Simulation summary

crystal	symmetry	case	method	remark	result
orthorhombic LaOS(110) contacted by rhombohedral PtCoO2(01-12)	-	-	r2SCAN+rVV10 with HSE06 band edges	this method failed a lab check: a barrier's change between two metals on one substrate	Ec − EF at the interface 2.11 eV; EF − Ev at the interface 0.403 eV
orthorhombic BiNa2Rb	#59	-	r²SCAN	without LO-TO splitting	highest phonon wavenumber at q = 0 (without LO–TO splitting) 186 cm-1
TaNb2MoC2	P3m1	Si substituting for C (next to 6 Nb), 1 in 8	optPBE-vdW	doubtful: it includes the strain energy of another functional's geometry	substitutional energy 3.63 eV
HfPd3Ga2	P-3m1	neutral Pd vacancy (next to 7 Ga, 1 Hf and 6 Pd), 36-atom cell, from the pure elements	r2SCAN+SOC	-	formation enthalpy 1.27 eV